[r2SCAN] tetragonal cesium fluoride CsF2 (I4/mmm, no. 139): volume of the conventional unit cell (6 atoms) = 138.1 Å³
[r2SCAN] tetragonal intermetallic PaSc3Os4 (P4/mmm, no. 123): volume of the conventional unit cell = 139.8 Å³, number of atoms in the cell = 8
[r2SCAN] CuScS2 (P3m1): volume of the conventional unit cell (4 atoms) = 72.64 Å³
[r2SCAN] rhombohedral platinum silver fluoride Pt8Ag14F (R-3m, no. 166): volume of the conventional unit cell (hexagonal axes, 69 atoms) = 1101 Å³
[rMS-RPBEl] orthorhombic platinum(IV) selenide (Pnnm, no. 58): volume of the conventional unit cell = 125.1 Å³, number of atoms in the cell = 6
[r2SCAN0] wurtzite CdS (P63mc): volume of the conventional unit cell (4 atoms) = 100.5 Å³
[HISS] tetragonal calcium palladium phosphide CaPd2P4 (I4/mmm, no. 139): volume of the conventional unit cell = 262.6 Å³, number of formula units Z = 2
[r2SCAN+rVV10] trigonal calcium tin selenide CaSn2Se3 (P-3m1, no. 164): volume of the conventional unit cell = 161.4 Å³, number of formula units Z = 1
[r2SCAN+U] Cs3NiGeO5 (Cc): volume of the conventional unit cell (40 atoms) = 894.4 Å³
[rSCAN] tetragonal intermetallic NbAuAl (I4mm, no. 107): volume of the conventional unit cell (6 atoms) = 99.69 Å³
[rVV10] monoclinic hafnium tantalum selenide Hf3TaSe8 (P2/m, no. 10): volume of the conventional unit cell (12 atoms) = 298.8 Å³
[HSE06] Co4Sn (R-3m) (remark: doubtful): volume of the conventional unit cell (hexagonal axes) = 227.5 Å³, number of atoms in the cell = 15